First-principles data

KAg2 in P63/mmc
functional: r2SCAN
cell volume V (Z = 4): 289.1 Å³

orthorhombic Ru2 Si3 in Pbcn, no. 60
functional: AM05
cell volume (40 atoms): 540.0 Å³

hexagonal Ga3 Rh2 Ru1 Sc3 in P6̄2m, no. 189
functional: r2SCAN
unit cell volume: 148.0 Å³
number of formula units Z: 1

rhombohedral Bi2 In1 Se4 in R3̄m, no. 166
functional: optB88-vdW
unit cell volume (hexagonal axes, Z = 3): 597.2 Å³

orthorhombic Cs2 Li1 O4 V1 in Pmn2₁, no. 31
functional: r2SCAN+rVV10
cell volume V: 287.8 Å³
number of formula units Z: 2

hexagonal ordered K₁.₅Rb₁.₅Bi in P6̄m2, no. 187
functional: MACE-MPA-0 (machine-learned potential)
unit-cell volume: 398.1 Å³
number of atoms in the cell: 8
volume per atom: 49.76 Å³

monoclinic Si in P2₁/m, no. 11
functional: PBEsol
volume of the conventional unit cell (10 atoms): 205.9 Å³

orthorhombic B2 Ba3 N4 in P2₁2₁2₁, no. 19
functional: r2SCAN+rVV10
cell volume: 686.5 Å³
number of atoms in the cell: 36

orthorhombic Cu6 La5 O4 S7 in Imma, no. 74
functional: r2SCAN
unit cell volume (Z = 4): 1554 Å³

orthorhombic Cd2 Hg1 O3 in Imm2, no. 44
functional: r2SCAN
cell volume V (Z = 2): 201.2 Å³

MgZnSeTe in Pmm2
functional: PET-OMat-S (machine-learned potential)
conventional cell volume: 114.1 Å³
number of atoms in the cell: 4

monoclinic La1 N2 O4 Sr1 Ta1 Zr1 in P2₁, no. 4
functional: HSE06
volume of the conventional unit cell: 270.2 Å³
number of atoms in the cell: 20
volume per atom: 13.51 Å³